Computed values

Q: What does PET-MAD, harmonic, at constant volume, on a structure that the potential relaxed and DFT didn't give for trigonal Mg₅P₂Te₂ (space group No. 164)?
A: The harmonic heat capacity at 298 K by a learned potential is 206.1 J/(mol K).

Q: What does r2SCAN meta-GGA give for rhombohedral Hf-Co-Zn compound Hf₃Co₈Zn (space group No. 160)?
A: The energy above hull is 9 meV/atom, the cohesive energy is 5.10 eV/atom, the states at Fermi level is 0.97 per eV per atom, the unenhanced Sommerfeld coefficient is 27.5 mJ/(mol K²), the density is 11.23 g/cm³ and the formation energy with spin-orbit coupling is -0.238 eV/atom.